NaCa3RuO6 (R-3c) / r²SCAN / S_vib(50 K) 8 J/(mol K) / S_vib(100 K) 45 J/(mol K) / S_vib(200 K) 139 J/(mol K) / S_vib(298 K) 219 J/(mol K) / S_vib(600 K) 388 J/(mol K) / S_vib(1000 K) 524 J/(mol K)
orthorhombic Ca2MgAsP (Cmc21) / r²SCAN / S_vib(50 K) 10.5 J/(mol K) / S_vib(100 K) 44.0 J/(mol K) / S_vib(200 K) 106.0 J/(mol K) / S_vib(298 K) 150.0 J/(mol K) / S_vib(600 K) 233.5 J/(mol K) / S_vib(1000 K) 296.5 J/(mol K)